DFT results

1. trigonal AuBi (#156): PBE unit cell volume 332.5 Å³, number of atoms in the cell 12
2. Ni6InTe2 (Cmcm): r2SCAN+rVV10 volume of the conventional unit cell 537.5 Å³, number of atoms in the cell 36, volume per atom 14.93 Å³
3. tetragonal K$_5$LiO$_2$S (#123): r2SCAN+rVV10 unit cell volume (Z = 1) 232.6 Å³, volume per atom 25.84 Å³
4. InGaAl2Sb4 (R3m): PET-MAD-S 1.6 (machine-learned potential) unit cell volume (hexagonal axes) 736.1 Å³, number of formula units Z 3
5. cubic TaCu (#221): PET-OMat-S (machine-learned potential) conventional cell volume 30.21 Å³, number of atoms in the cell 2, volume per atom 15.11 Å³
6. orthorhombic BaAu$_{10}$Pb (#47): r2SCAN conventional cell volume 259.3 Å³, number of formula units Z 1
7. monoclinic LiScI$_4$ (#10): rVV10 cell volume 206.1 Å³, number of formula units Z 1
8. monoclinic Hf$_3$ZrSn$_2$S$_4$Se$_8$ (#8): r2SCAN+D3(BJ) cell volume V 882.0 Å³, number of formula units Z 2
9. tetragonal Hf$_2$RuN$_3$ (#139): SevenNet-l3i5 (machine-learned potential) unit cell volume 136.2 Å³, number of formula units Z 2
10. monoclinic Ti$_2$GeO$_6$ (#5): PBE volume of the unit cell 324.7 Å³, number of atoms in the cell 18, volume per atom 18.04 Å³
11. tetragonal TiMnIrGa (#119): r2SCAN volume of the unit cell 115.4 Å³, number of formula units Z 2, volume per atom 14.42 Å³
12. cubic Sc$_6$V$_{21}$C$_{26}$ (#225): r2SCAN conventional cell volume 2048 Å³, number of formula units Z 4
13. orthorhombic La$_3$Co$_4$Ni$_{11}$ (#65): r2SCAN unit cell volume 513.0 Å³, number of atoms in the cell 36
14. orthorhombic CsBi$_2$CuSe$_4$ (#36): PBE unit cell volume 989.1 Å³, number of atoms in the cell 32
15. rhombohedral K$_4$Mg$_2$Ni$_6$Au (#166): PBE unit-cell volume (hexagonal axes, 39 atoms) 846.7 Å³
16. trigonal In$_2$Ga$_3$AlSb$_6$ (#156): PBE unit cell volume (Z = 1) 386.5 Å³, volume per atom 32.21 Å³
17. triclinic CuTaO$_3$ (#2): r2SCAN volume of the unit cell 150.1 Å³, number of formula units Z 2, volume per atom 15.01 Å³
18. trigonal Fe$_6$C (#162): r2SCAN volume of the conventional unit cell 77.56 Å³, number of formula units Z 1
19. triclinic C$_{11}$H$_{16}$N$_2$O$_3$ (#2): r2SCAN+rVV10 cell volume V 540.8 Å³, number of formula units Z 2
20. Mg3CdF8 (P2/m): PBEsol cell volume 143.5 Å³, number of formula units Z 1
21. cubic strontium metagermanate (#221): rigid-ion Morse (force field) volume of the unit cell 56.09 Å³, number of atoms in the cell 5, volume per atom 11.22 Å³
22. Co8GeP5 (Cmcm): PBE volume of the conventional unit cell 642.9 Å³, number of atoms in the cell 56
23. orthorhombic RhSbO$_4$ (#65): r2SCAN unit cell volume 133.6 Å³, number of atoms in the cell 12
24. antifluorite dirubidium selenide (#225): LDA cell volume (Z = 4) 478.7 Å³
25. ZnCd3SSeTe2 (Cm): HSE06 unit cell volume 471.4 Å³, number of formula units Z 2, volume per atom 29.46 Å³
26. MgB2O4 (P21): r2SCAN0 unit-cell volume 219.5 Å³, number of atoms in the cell 28
27. BaZr12C9O6 (P4/mmm): r2SCAN volume of the conventional unit cell 384.7 Å³, number of formula units Z 1
28. tetragonal cerium disilicide (#141): HSE06 volume of the conventional unit cell 228.9 Å³, number of formula units Z 4
29. Ni7In2GaAs2 (C2/m): r2SCAN unit cell volume 348.2 Å³, number of formula units Z 2
30. β-V2N (P-31m): PBEsol conventional cell volume 91.48 Å³, number of formula units Z 3
31. NiSe2 (Pa-3): PBEsol unit-cell volume (12 atoms) 198.1 Å³
32. SbI3F8 (P-1): PBE+D3(BJ) (remark: doubtful) unit cell volume 266.8 Å³, number of atoms in the cell 12, volume per atom 22.24 Å³